- Sn2Te2Se in #166, 2D sheet, 2L: v2-sregTM work function 4.82 eV
- Nb3Cr3C in Fd-3m, (110) surface, ending in Cr over Nb2Cr3C: DFT-r2SCAN work function 3.78 eV
- AlSnS2(1 0 0) surface in #140, film 11.7 angstroms in thickness: r2SCAN+SOC (remark: doubtful) work function 4.35 eV
- Rh2AgSn2(1 0 0) surface in #127, film 11.3 angstroms in thickness: DFT-HSE06 work function 4.38 eV
- LaMg2AuGa(0 0 1) surface in #107, a half layer of Au termination above 2 Mg: DFT-r2SCAN work function 3.86 eV
- ScRuPtSn in I-4m2, (100) surface, 8.6 Å film: DFT-r2SCAN work function 3.98 eV
- Nb5GaSb2(1 1 0) surface in #140, 2 Nb termination above Sb: DFT-r2SCAN work function 3.88 eV
- TiVWMn in F-43m, (110) surface, 10.6 Å film: BLYP work function 4.16 eV
- ScRuGe(11-20) surface in #189, 2 Sc termination above Ru: DFT-r2SCAN work function 3.69 eV
- A15 trichromium silicide(2 1 1) surface, spin-unpolarized: DFT-r2SCAN work function 4.46 eV; vs experiment: Cr3Si (phase not stated): work function = 3.23 eV (1400 K, thermionic emission)
- Sc4TiN5(3 1 -2) surface in #12: DFT-r2SCAN work function 2.55 eV
- gadolinium ditelluride(1 0 0) surface in #129, GdTe2 termination above GdTe2: r2SCAN+rVV10 work function 5.33 eV
- B2 MnNi(2 1 1) surface: DFT-r2SCAN work function 4.23 eV
- Sc2RuInC(1 1 0) surface in #123, a half layer of Sc termination above RuInC: DFT-r2SCAN work function 2.60 eV
- Ba3Ga2Sb4(0 0 1) surface in #12, Ba termination above Sb: r2SCAN+rVV10 work function 2.40 eV
- perovskite-type CeRh3B(1 1 1) surface, a half layer of B termination above CeRh3: DFT-r2SCAN work function 4.13 eV
- Zr3Zn3N(1 1 0) surface in #227, Zn termination above 2 Zr: DFT-r2SCAN work function 3.59 eV
- Sc3ZrCu2(1 0 3) surface in #123: DFT-r2SCAN work function 3.72 eV
- YIr2GaSi(1 0 0) surface in #129, film 10.2 angstroms in thickness: DFT-HSE06 work function 4.13 eV
- MnAl10(1 1 0) surface in #227, MnAl5 termination above 5 Al: DFT-r2SCAN work function 4.34 eV
- Sc2NiCu(2 1 -1) surface in #11, spin-unpolarized: DFT-r2SCAN work function 3.37 eV
- ZrNiGe(1 0 0) surface in #62, film 13.0 angstroms in thickness: GAM work function 4.26 eV
- TiPdSi(2 1 0) surface in #62, Si termination above Ti: DFT-r2SCAN work function 4.57 eV
- Sr4CoO6 in R-3c, (10-10) surface, no spin: r2SCAN+rVV10 work function 4.24 eV